First-principles data

r²SCAN and r²SCAN+rVV10 run on HgBeTe2 (space group Pna21) finished: static dielectric constant ε_0 = 13.6